Computed values

According to PBE, AlGaZnO4 in R3m, no. 160 has a cell volume (hexagonal axes, 21 atoms) of 224.7 Å³.
According to PBE, cubic LaTiO3 in Pm-3m, no. 221 has a cell volume of 61.87 Å³, a number of formula units Z of 1 and a volume per atom of 12.37 Å³.
At the r²SCAN level, Li2AuAs in P6_3/mmc, no. 194 shows a cell volume of 134.8 Å³, a number of formula units Z of 2 and a volume per atom of 16.85 Å³.
According to rev-vdW-DF2, Rb2TlTaSe4 in I-42m has a cell volume of 543.8 Å³ and a number of formula units Z of 2.
According to SCAN, KPS in P2_1/m, no. 11 has a cell volume (6 atoms) of 161.3 Å³.
At the CHGNet 0.3.0 (machine-learned potential) level, ZrSiO4 in I-4m2, no. 119 shows a cell volume (12 atoms) of 141.0 Å³.
At the HSE06 level, Ca2Ag3AuGe2S4Se4 in P2, no. 3 shows a cell volume (16 atoms) of 401.4 Å³.
According to HSE03+SOC, Hf2ZrTi3N6 in C2/m, no. 12 has a cell volume of 252.9 Å³, a number of formula units Z of 2 and a volume per atom of 10.54 Å³.
At the HSE06 level, MgTaRuIr in F-43m, no. 216 shows a cell volume of 239.9 Å³ and a number of formula units Z of 4.
According to PET-OMat-S (machine-learned potential), La2BiTe in Fddd, no. 70 has a cell volume of 1137 Å³ and a number of formula units Z of 8.
At the r2SCAN+SOC level, TaWTi2C4 in R3m, no. 160 shows a cell volume (hexagonal axes, 24 atoms) of 250.4 Å³.
At the PBE+U level, Sr2FeNiO5 in Fmm2 shows a cell volume (72 atoms) of 1007 Å³.
At the rev-vdW-DF2 level, HfNb4 in C2/m shows a cell volume (Z = 2) of 187.5 Å³.
According to r2SCAN+D4, GaP in R-3m, no. 166 has a cell volume (hexagonal axes, Z = 6) of 241.3 Å³.
According to r²SCAN, Zr2WRe3 in R-3, no. 148 has a cell volume (hexagonal axes) of 1906 Å³ and a number of atoms in the cell of 108.
At the LDA level, InAl3As3P in Pm shows a cell volume of 182.7 Å³ and a number of formula units Z of 1.
At the r2SCAN+U level, Cs9Ni8O17 in Cm, no. 8 shows a cell volume of 3078 Å³ and a number of atoms in the cell of 136.
At the MACE-MPA-0 (machine-learned potential) level, BaSrPt2Ga2 in P-3m1 shows a cell volume of 157.4 Å³ and a number of formula units Z of 1.
According to r²SCAN, Cs2HAuCl6 in I4/mmm, no. 139 has a cell volume of 577.2 Å³ and a number of atoms in the cell of 20.
According to PBEsol, AlMoN2 in P-3m1, no. 164 has a cell volume (Z = 1) of 36.43 Å³.
At the r²SCAN level, LuZr2N3 in C2/m, no. 12 shows a cell volume (Z = 4) of 296.6 Å³ and a volume per atom of 12.36 Å³.
At the r²SCAN level, Ti2Pt in I4/mmm, no. 139 shows a cell volume (6 atoms) of 95.17 Å³.
According to r²SCAN, Hf2V4Ga3C3 in C2/c, no. 15 has a cell volume (Z = 4) of 615.4 Å³.
At the PBE level, Al2O3 in R-3, no. 148 shows a cell volume (hexagonal axes) of 275.4 Å³ and a number of atoms in the cell of 30.